Formula, Symmetry, System, Functional, Remark, Result
AuGeTe4, C2/m, -, LDA, doubtful: it includes the strain energy of another functional's geometry, formation energy -0.05 eV per atom
CuSe3SrY, Cmcm, -, r2SCAN+SOC, -, "undoped conductivity over relaxation time (a, 600 K) 2e-05 ×10¹⁸ per Ω m s; undoped conductivity over relaxation time (a, 900 K) 0.0029 ×10¹⁸ per Ω m s; undoped conductivity over relaxation time (b, 600 K) 7.7e-06 ×10¹⁸ per Ω m s; undoped conductivity over relaxation time (b, 900 K) 0.0011 ×10¹⁸ per Ω m s; undoped conductivity over relaxation time (c, 600 K) 9.5e-06 ×10¹⁸ per Ω m s; undoped conductivity over relaxation time (c, 900 K) 0.0013 ×10¹⁸ per Ω m s"
xenon, Im-3m, pressure: 1.5 GPa, HSE06+D3, -, volume 52.1 Å³ per atom
GaRhV, P63/mmc, -, r2SCAN, -, absorption of a small sphere in water (400 to 700 nm) 14 μm²/μm³; absorption of a small sphere in water (700 to 1350 nm) 4.1 μm²/μm³